Simulation summary

| crystal | symmetry | case | method | percentage ratio of third-order to harmonic forces under classical thermal sampling | percent of heat-carrying phonon scattering due to four-phonon processes | percentage of κ_lat carried by phonon coherences |
|---|---|---|---|---|---|---|
| Al4GeO8 | C2/m | at 600 K | r2SCAN meta-GGA | 17 | 6 | 8 |
| CsHoSiS4 | P212121 | at 600 K | r2SCAN+rVV10 | 24 | 17 | 26 |
| nickel cobalt manganese fluoride NiCoMnF6 | P42nm | at 300 K | r2SCAN+U | 23 | 11 | 9 |
| tin germanide SnGe3 | P-4m2 | at 600 K | r2SCAN meta-GGA | 22 | 18 | 0.00 |
| SrCu(SO4)2 | P-1 | at 300 K | r2SCAN meta-GGA | 14 | 17 | 19 |
| IrO2 | P42/mnm | at 600 K | r2SCAN meta-GGA | 15 | 9 | 0.00 |
| MgGe(BO3)2 | R-3 | at 600 K | r2SCAN meta-GGA | 17 | 7 | 6 |
| RbDyO2 | R-3m | at 300 K | r2SCAN meta-GGA | 19 | 14 | 2 |
| barium silver arsenide BaAgAs | P63/mmc | at 300 K | r2SCAN+rVV10 | 21 | 11 | 3 |
| t-HfO2 | - | at 300 K | r2SCAN meta-GGA | 12 | 17 | 12 |
| NaLaSe2 | R-3m | at 300 K | r2SCAN+rVV10 | 21 | 13 | 3 |
| potassium terbium sulfide KTbS2 | R-3m | at 300 K | r2SCAN+rVV10 | 20 | 7 | 1 |
| Ca5Si2N6 | C2/c | at 600 K | r2SCAN meta-GGA | 19 | 26 | 49 |
| SiC | P3m1 | at 600 K | r2SCAN meta-GGA | 14 | 3 | 1 |
| rubidium scandium oxide RbScO2 | R-3m | at 600 K | r2SCAN meta-GGA | 22 | 17 | 8 |
| Cs2Y2PaSe6 | C2/m | at 300 K | r2SCAN+rVV10 | 20 | 8 | 7 |